Simulation summary

HSE06 run on cubic BaNa6Br8 (Fm-3m) finished: calculated band gap = 5.32 eV